Ca2Pt2Sr3 (C2/m) by r²SCAN => atomic volume 33.3 Å³/atom
AsBa2Pd8 (Amm2) by r²SCAN (remark: metallic, and in good metals electrons carry most of the heat) => ratio of bulk modulus to shear modulus 2.93, vl 4.03 km s⁻¹, transverse wave speed cT 1.95 km s⁻¹, vm 2.19 km s⁻¹, Debye temperature (ΘD) 241 K, κph,min 0.60 W/m·K
CoMn2Ti3 (P4/mmm) by r²SCAN => logarithmic derivative of the magnetic moment with respect to volume 6.75, K 132 GPa
Br2ClCsLi2 (Cmcm) by r2SCAN+rVV10 => Vzz(Cl) -2.33 ×10²¹ V/m², asymmetry parameter of the electric field gradient at Cl 0.49, unsigned quadrupole coupling constant (QCC) of Cl 4.61 MHz, highest zero-field quadrupole resonance frequency of the Cl nuclei 2.39 MHz